{"compound": "delafossite CuInO2", "space_group": "R-3m", "method": "DFT-PBEsol", "cell volume V (hexagonal axes, 12 atoms) [Å³]": 163.8}
{"compound": "rhombohedral TiCrN₂", "space_group": "R3̄m, No. 166", "method": "DFT-PBEsol", "volume of the conventional unit cell (hexagonal axes) [Å³]": 106.1, "number of atoms in the cell": 12}
{"compound": "MnP-type IrSi", "space_group": "Pnma", "method": "PET-OMat-S (machine-learned potential)", "unit-cell volume [Å³]": 116.2, "number of formula units Z": 4}
{"compound": "Nb", "space_group": "Im-3m", "method": "DFT-PBEsol", "conventional cell volume (2 atoms) [Å³]": 34.96, "volume per atom [Å³]": 17.48}
{"compound": "Zr4Sb3", "space_group": "I-43d", "method": "DFT-r2SCAN", "cell volume (28 atoms) [Å³]": 645.1}
{"compound": "orthorhombic Na₂AgRbSeS", "space_group": "Imm2, No. 44", "method": "MACE-MPA-0 (machine-learned potential)", "volume of the conventional unit cell [Å³]": 640.5, "number of formula units Z": 4, "volume per atom [Å³]": 26.69}
{"compound": "orthorhombic ScCdKTe₃", "space_group": "Cmcm, No. 63", "method": "DFT-r2SCAN", "unit cell volume [Å³]": 792.7, "number of formula units Z": 4}
{"compound": "Li2PtF6", "space_group": "P42/mnm", "method": "DFT-PBEsol", "unit cell volume [Å³]": 197.0, "number of atoms in the cell": 18}
{"compound": "tetragonal WMgSr₂O₆", "method": "PET-MAD-S 1.6+D3(BJ) (machine-learned potential)", "cell volume (20 atoms) [Å³]": 244.6}
{"compound": "cubic pyrochlore Nb₂Cd₂O₇", "method": "DFT-PBEsol", "unit cell volume [Å³]": 1115, "number of atoms in the cell": 88, "volume per atom [Å³]": 12.67}
{"compound": "hexagonal Nb₂SSe₃", "space_group": "P6̄m2, No. 187", "method": "PBE+D3(BJ)", "cell volume [Å³]": 247.7, "number of formula units Z": 2}
{"compound": "CaLa3Au2Si2", "space_group": "P1", "method": "SevenNet-l3i5 (machine-learned potential)", "volume of the conventional unit cell (16 atoms) [Å³]": 432.6}
{"compound": "tetragonal In₂Pd", "space_group": "I4/mcm, No. 140", "method": "DFT (LDA)", "unit cell volume (12 atoms) [Å³]": 234.1}
{"compound": "HfNiAl", "space_group": "P-62m", "method": "PET-OMat-S (machine-learned potential)", "unit cell volume (Z = 3) [Å³]": 140.6, "volume per atom [Å³]": 15.62}
{"compound": "monoclinic Pb₂ZnMgP₄O₁₆", "space_group": "C2/m, No. 12", "method": "DFT-PBEsol", "unit cell volume [Å³]": 578.5, "number of formula units Z": 2, "volume per atom [Å³]": 12.05}
{"compound": "monoclinic Y₇PS₅", "space_group": "C2/m, No. 12", "method": "DFT-r2SCAN", "unit cell volume (Z = 4) [Å³]": 1154}
{"compound": "orthorhombic Re₂MgCaO₆", "space_group": "Pmc2₁, No. 26", "method": "DFT-HSE06", "unit cell volume (Z = 2) [Å³]": 221.0, "volume per atom [Å³]": 11.05}
{"compound": "tetragonal MgSb₂", "space_group": "I4₁22, No. 98", "method": "DFT-HSE06", "cell volume [Å³]": 371.6, "number of atoms in the cell": 12}
{"compound": "trigonal AuPd₉Ca₃B₂", "space_group": "P3̄m1, No. 164", "method": "DFT-r2SCAN", "unit cell volume (Z = 1) [Å³]": 263.9}
{"compound": "triclinic ordered VMo₀.₅W₀.₅O₄", "space_group": "P1, No. 1", "method": "DFT-PBE", "conventional cell volume [Å³]": 123.2, "number of atoms in the cell": 12, "volume per atom [Å³]": 10.27}
{"compound": "TiMoCN", "space_group": "Pmm2", "method": "DFT-r2SCAN", "unit cell volume (4 atoms) [Å³]": 40.70}
{"compound": "SnSe2", "space_group": "P21/c", "method": "r2SCAN+rVV10", "volume of the conventional unit cell [Å³]": 1596, "number of atoms in the cell": 48}
{"compound": "CdHgS2", "space_group": "P3m1", "method": "MACE-MPA-0+D3(BJ) (machine-learned potential)", "unit cell volume [Å³]": 102.8, "number of atoms in the cell": 4, "volume per atom [Å³]": 25.71}
{"compound": "tetragonal Ti₂MnSr₂O₇", "space_group": "P4̄2₁m, No. 113", "method": "PBE+U", "unit cell volume (Z = 2) [Å³]": 394.8, "volume per atom [Å³]": 16.45}
{"compound": "tetragonal NiCoFe₂", "space_group": "P4/mmm, No. 123", "method": "MACE-MPA-0 (machine-learned potential)", "volume of the conventional unit cell (Z = 1) [Å³]": 46.14, "volume per atom [Å³]": 11.54}
{"compound": "rhombohedral Ni₄Sb₃Te₅", "space_group": "R3, No. 146", "method": "r2SCAN+rVV10", "unit cell volume (hexagonal axes) [Å³]": 761.0, "number of formula units Z": 3}
{"compound": "orthorhombic MgCa₂Se₃", "space_group": "Immm, No. 71", "method": "DFT-r2SCAN", "unit cell volume [Å³]": 292.1, "number of atoms in the cell": 12}
{"compound": "MgSnN2O8", "space_group": "C2/m", "method": "DFT-r2SCAN", "unit cell volume [Å³]": 243.8, "number of atoms in the cell": 24}
{"compound": "SnSiO4", "space_group": "Cmmm", "method": "DFT-PBE", "unit cell volume [Å³]": 123.6, "number of atoms in the cell": 12}
{"compound": "rhombohedral ordered Mg₂Si₀.₅Ge₀.₅", "space_group": "R3̄m, No. 166", "method": "r2SCAN+D3(BJ)", "unit cell volume (hexagonal axes) [Å³]": 376.0, "number of atoms in the cell": 18, "volume per atom [Å³]": 20.89}
{"compound": "CoNiCu", "space_group": "Imm2", "method": "EAM (force field)", "unit-cell volume [Å³]": 67.55, "number of formula units Z": 2, "volume per atom [Å³]": 11.26}
{"compound": "Cu2Bi2Te", "space_group": "P-3m1", "method": "DFT-r2SCAN", "cell volume V (Z = 2) [Å³]": 277.2}